Calculations on GdScIr<sub>4</sub> [F-43m] with PBEsol, quasi-harmonic to first order, at constant pressure yield a C<sub>p</sub> at 300 K (PBEsol) of 150.0 J/(mol K).

With PBEsol, quasi-harmonic to first order, at constant pressure, with the electrons' part, if any, we obtain for Mg<sub>2</sub>Rh<sub>5</sub>GaB<sub>2</sub> [P4/mbm] a C<sub>p</sub> at 300 K (PBEsol) of 222 J/(mol K).

Calculations on Ba<sub>2</sub>PbBi<sub>2</sub> [Immm] with PBEsol, quasi-harmonic to first order, at constant pressure, with the electrons' part, if any yield a C<sub>p</sub> at 300 K (PBEsol) of 128.5 J/(mol K).

Calculations on BaZnGe [P63/mmc] with PBEsol, quasi-harmonic to first order, at constant pressure, with the electrons' part, if any yield a C<sub>p</sub> at 300 K (PBEsol) of 74.7 J/(mol K).

With PBEsol, quasi-harmonic to first order, at constant pressure, we obtain for Ho<sub>2</sub>O<sub>2</sub>(CN<sub>2</sub>) [P-3m1] a C<sub>p</sub> at 300 K (PBEsol) of 128.8 J/(mol K).

Calculations on AcPdSn [Pnma] with PBEsol, quasi-harmonic to first order, at constant pressure, with the electrons' part, if any yield a C<sub>p</sub> at 300 K (PBEsol) of 77.1 J/(mol K).

With PBEsol, quasi-harmonic to first order, at constant pressure, with the electrons' part, if any, we obtain for MgPd6PbB [F-43m] a C<sub>p</sub> at 300 K (PBEsol) of 213.3 J/(mol K).

Calculations on NaPdSn [Pnma] with PBEsol, quasi-harmonic to first order, at constant pressure, with the electrons' part, if any yield a C<sub>p</sub> at 300 K (PBEsol) of 74.4 J/(mol K).